First-principles data

crystal; symmetry; case; theory; remark; result
tetragonal In2MoO6; P42/mnm, tetragonal; Mg substitutional on In (MgIn); r2SCAN with HSE06 band edges; further charges may be stable; "acceptor level (-/0) above Ev 0.74 eV; acceptor level (-/0) below Ec 1.57 eV"
BaGeTeO6; P-6c2; Sb on Te's site; r2SCAN with HSE06 band edges; further charges may be stable; "acceptor level (-/0) above Ev 1.78 eV; acceptor level (-/0) below Ec 3.17 eV"
triclinic CeHf3O8; P-1, triclinic; Al substitutional on Hf (AlHf), atomic position 2i: 0.23, 0.71, 0.99; DFT-HSE06; -; "transition level (-/+) above Ev 1.17 eV; transition level (-/+) below Ec 2.75 eV"
γ-Si3N4; -; H interstitial (H(i)); r2SCAN with HSE06 band edges; -; "transition level (-/+) above Ev 2.99 eV; transition level (-/+) below Ec 1.76 eV"
cubic BaTaF7; Pa-3, cubic; O substitutional on F (OF), Wyckoff position 24d at (0.1, 0.13, 0.77); DFT-HSE06; -; "double donor level (+/2+) above Ev 0.49 eV; double donor level (+/2+) below Ec 7.57 eV; donor level (0/+) above Ev 2.13 eV; donor level (0/+) below Ec 5.94 eV; acceptor level (-/0) above Ev 3.89 eV; acceptor level (-/0) below Ec 4.17 eV"
AgZn3GaS5; P1; Al on Zn's site, site 1a at 0.5 0.34 1.0; DD-RSH-CAM; -; "donor level (0/+) above Ev 3.47 eV; donor level (0/+) below Ec 0.04 eV"
Hf3TiO8; P-1; Ti vacancy; r2SCAN with HSE06 band edges; further charges may be stable; "donor level (0/+) above Ev 0.57 eV; donor level (0/+) below Ec 4.01 eV; transition level (3-/0) above Ev 1.83 eV; transition level (3-/0) below Ec 2.75 eV; transition level (4-/3-) above Ev 1.98 eV; transition level (4-/3-) below Ec 2.61 eV"
orthorhombic Rb2Pt3S4; Fmmm, orthorhombic; H interstitial (H(i)); r2SCAN+rVV10 with HSE06 band edges; -; "donor level (0/+) above Ev 1.50 eV; donor level (0/+) below Ec 0.87 eV; acceptor level (-/0) above Ev 2.28 eV; acceptor level (-/0) below Ec 0.09 eV"
Ba3GeO5; I4/mcm; O vacancy, site 4c at 0 0 0; DFT-HSE06; "further charges may be stable; The perfect crystal gains by a distortion that a defect or a carrier set off in another calculation, so it is probably unstable at 0 K, and these numbers are for the undistorted form"; "double donor level (+/2+) above Ev 2.79 eV; double donor level (+/2+) below Ec 1.76 eV; donor level (0/+) above Ev 3.93 eV; donor level (0/+) below Ec 0.62 eV"
rhombohedral Cd4ZnS5; R3m, rhombohedral; Cr substitutional on Zn (CrZn); r2SCAN with HSE06 band edges; further charges may be stable; "double donor level (+/2+) above Ev 0.13 eV; double donor level (+/2+) below Ec 2.07 eV; donor level (0/+) above Ev 0.94 eV; donor level (0/+) below Ec 1.26 eV"
rhombohedral Ba3Al(BO3)3; R-3, rhombohedral; Nd substitutional on Ba (NdBa); r2SCAN with HSE06 band edges; 4f levels left out; "donor level (0/+) above Ev 5.12 eV; donor level (0/+) below Ec 1.22 eV; acceptor level (-/0) above Ev 5.56 eV; acceptor level (-/0) below Ec 0.78 eV"
monoclinic MgCdO2; Cm, monoclinic; In substitutional on Cd (InCd), at (0.51, 0, 0.51), Wyckoff 2a; r2SCAN with HSE06 band edges; -; "donor level (0/+) above Ev 2.36 eV; donor level (0/+) below Ec 0.06 eV"
Si2N2O; Cmc21; Al on Si's site next to Al on Si's site; PBE0; -; "donor level (0/+) above Ev 0.39 eV; acceptor level (-/0) above Ev 1.11 eV; double acceptor level (2-/-) above Ev 2.41 eV"
β-GeSe2; P21/c; As on Se's site, site 4e at 0.43 0.17 0.4; DFT-HSE06; -; "donor level (0/+) above Ev 1.08 eV; donor level (0/+) below Ec 1.44 eV; acceptor level (-/0) above Ev 1.45 eV; acceptor level (-/0) below Ec 1.07 eV"
Ag2HfF6; P-62m; Nb on Hf's site; DFT-HSE06; -; "donor level (0/+) above Ev 3.09 eV; donor level (0/+) below Ec 1.47 eV"
tetragonal AgCuCdSnSe4; I-4, tetragonal; vacant Cu site (VCu); DFT-HSE06; -; "acceptor level (-/0) above Ev 0.03 eV; acceptor level (-/0) below Ec 0.58 eV"